NaSnAs (R3m) by DFT-LDA => unit cell volume (hexagonal axes, Z = 3) 233.8 Å³
Ge2SiSn (I-42d, No. 122) by PET-OMat-S (machine-learned potential) => unit cell volume 408.2 Å³, number of formula units Z 4, volume per atom 25.51 Å³
Ba2ClCuO2 (P-3m1, No. 164) by r2SCAN+rVV10 => unit cell volume (Z = 1) 147.5 Å³
CdHgSe4Zn2 (I-4, No. 82) by GGA-PBEsol => unit cell volume 404.4 Å³, number of atoms in the cell 16
Ba2Ca2Ge2N6Sr (C2/m, No. 12) by r²SCAN => unit cell volume 461.2 Å³, number of formula units Z 2, volume per atom 17.74 Å³
HoPt3 (Pm-3m, No. 221) by RPBE => unit cell volume (4 atoms) 70.88 Å³, volume per atom 17.72 Å³
C4H4N2OS (P21/c, No. 14) by r2SCAN+rVV10 => unit cell volume (Z = 4) 505.9 Å³
Al2InSe3 (C2/m, No. 12) by PET-OMat-S+D3(BJ) (machine-learned potential) => unit cell volume (24 atoms) 631.9 Å³
Cu2S3Si (Cm, No. 8) by PET-MAD-S 1.6 (machine-learned potential) => unit cell volume 422.2 Å³, number of formula units Z 4
Bi3K8O24Ta5 (Pm-3m, No. 221) by HSE => unit cell volume (40 atoms) 527.2 Å³
L21 Co2GeSc by GGA-PBE => unit cell volume (Z = 4) 211.4 Å³, volume per atom 13.21 Å³
Ba6Cu2Mg (Immm, No. 71) by r²SCAN => unit cell volume 1575 Å³, number of formula units Z 4
SSeSn2 (Amm2, No. 38) by rev-vdW-DF2 => unit cell volume 203.9 Å³, number of formula units Z 2
ClH2KO (Pmma, No. 51) by r²SCAN => unit cell volume 184.2 Å³, number of atoms in the cell 10, volume per atom 18.42 Å³
LaOY2Zr (P4/mmm, No. 123) by SCAN => unit cell volume 117.7 Å³, number of formula units Z 1
Ba2IrO3 (Immm) by PET-MAD-S 1.6 (machine-learned potential) => unit cell volume (Z = 2) 209.8 Å³, volume per atom 17.49 Å³